When tetragonal Ti2Al (space group I4/mcm) is calculated with rev-vdW-DF2, the volume of the unit cell is 202.9 Å³ and the number of formula units Z is 4. When monoclinic GeTe2 (space group Pc) is calculated with r2SCAN+D4, the volume of the unit cell (6 atoms) is 186.8 Å³. We ran HSE12 on orthorhombic In2Al2PSb3 (space group Cmm2) and found that its volume of the unit cell is 468.4 Å³ and its number of formula units Z is 2. When trigonal HfPdTe4 (space group P-3m1) is calculated with OFR2, the volume of the unit cell is 165.6 Å³ and the number of formula units Z is 1. We ran DFT (PBE) on orthorhombic Al2SiO5 (space group Cmcm) and found that its volume of the unit cell is 307.0 Å³ and its number of formula units Z is 4. When orthorhombic Ba2Ag3Ga (space group Pmm2) is calculated with BEEF-vdW, the volume of the unit cell (Z = 1) is 185.2 Å³. We ran DFT-LDA on 3R-NbSe2 (space group R3m) and found that its volume of the unit cell (hexagonal axes, Z = 3) is 183.8 Å³. We ran SevenNet-0 (machine-learned potential) on tetragonal CeSbTe (space group P4/nmm) and found that its volume of the unit cell is 178.7 Å³ and its number of atoms in the cell is 6. When orthorhombic TiIr2 (space group Cmcm) is calculated with DFT (PBEsol), the volume of the unit cell is 172.4 Å³ and the number of formula units Z is 4. When Ni3Rh3Al2 (space group Pmmm) is calculated with DFT-LDA, the volume of the unit cell (8 atoms) is 95.16 Å³. We ran HSE06 hybrid DFT on rhombohedral Ba6MoWO12 (space group R-3) and found that its volume of the unit cell (hexagonal axes) is 1098 Å³ and its number of formula units Z is 3. We ran r2SCAN meta-GGA on orthorhombic Ag3Al (space group Pmmn) and found that its volume of the unit cell (8 atoms) is 133.0 Å³ and its volume per atom is 16.63 Å³. We ran DFT (PBEsol) on monoclinic Rb3KCa2Pb2 (space group Pm) and found that its volume of the unit cell is 395.4 Å³ and its number of atoms in the cell is 8. When cubic Sr2Ru2O7 (space group Fd-3m) is calculated with r2SCAN meta-GGA, the volume of the unit cell (Z = 8) is 1138 Å³. We ran r2SCAN+U on cubic Li4CrF7 (space group F-43m) and found that its volume of the unit cell (48 atoms) is 558.2 Å³. When BaOsIrB2 (space group Fdd2) is calculated with r2SCAN meta-GGA, the volume of the unit cell is 645.2 Å³ and the number of atoms in the cell is 40. When calcite-type ZnCO3 is calculated with PET-OMat-S (machine-learned potential), the volume of the unit cell (hexagonal axes, Z = 6) is 294.4 Å³ and the volume per atom is 9.814 Å³. When CdSe (space group C2) is calculated with DFT (PBEsol), the volume of the unit cell is 299.7 Å³, the number of atoms in the cell is 12 and the volume per atom is 24.97 Å³. We ran r2SCAN+rVV10 on trigonal CrSiTe3 (space group P-31m) and found that its volume of the unit cell is 283.1 Å³, its number of formula units Z is 2 and its volume per atom is 28.31 Å³. We ran r2SCAN meta-GGA on trigonal La9Sn3C2 (space group P-3m1) and found that its volume of the unit cell is 411.2 Å³ and its number of formula units Z is 1. When trigonal Sn3SSeTe (space group P3m1) is calculated with r2SCAN meta-GGA, the volume of the unit cell (6 atoms) is 170.9 Å³. We ran r2SCAN+rVV10 on orthorhombic CaTh2As3 (space group Immm) and found that its volume of the unit cell (12 atoms) is 322.8 Å³. When rhombohedral YLuO3 (space group R-3c) is calculated with SCAN, the volume of the unit cell (hexagonal axes, Z = 6) is 417.1 Å³ and the volume per atom is 13.90 Å³. We ran r2SCAN meta-GGA on CuPaO3 (space group C2/m) and found that its volume of the unit cell (Z = 8) is 698.0 Å³. When L12 LuAl3 is calculated with r2SCAN meta-GGA, the volume of the unit cell is 71.96 Å³ and the number of atoms in the cell is 4. When triclinic Hg7InS6Cl5 (space group P-1) is calculated with optB86b-vdW, the volume of the unit cell (Z = 2) is 971.7 Å³ and the volume per atom is 25.57 Å³. When tetragonal FeZrO4 (space group I41/a) is calculated with r2SCAN+U, the volume of the unit cell (24 atoms) is 258.2 Å³. We ran r2SCAN meta-GGA on cubic Na3SbO4 (space group I-43m) and found that its volume of the unit cell (Z = 2) is 212.6 Å³. We ran PET-OMat-S+D3(BJ) (machine-learned potential) on cubic Y2ZnS4 (space group Fd-3m) and found that its volume of the unit cell (Z = 8) is 1293 Å³. When MnW6ReSe16 (space group Amm2) is calculated with r2SCAN+rVV10, the volume of the unit cell is 992.2 Å³ and the number of atoms in the cell is 48. We ran r2SCAN meta-GGA on TiV2N3 (space group Immm) and found that its volume of the unit cell is 110.3 Å³ and its number of atoms in the cell is 12. We ran PET-MAD-S 1.6+D3(BJ) (machine-learned potential) on GaAlTe3 (space group Cc) and found that its volume of the unit cell is 627.4 Å³, its number of atoms in the cell is 20 and its volume per atom is 31.37 Å³.